compound & space group & method & result \\
\hline
Mg$_{2}$BiO$_{4}$ & Fd-3m, #227 & r²SCAN, harmonic & highest frequency in the r²SCAN phonon dispersion 625 cm^-1; lowest cell-doubling phonon frequency (r2SCAN, negative if imaginary) 68 cm^-1; high-to-low edge ratio of the lowest-lying vibrational band gap at the r2SCAN level (1 if no gap opens) 1.14; volumetric heat capacity at 298 K in the harmonic approximation (r2SCAN) 2.69 MJ/(m³·K) \\
GaAuS$_{2}$ & I-42d, #122 & rSCAN & computed direct gap E$_{g}$,dir 0.345 eV \\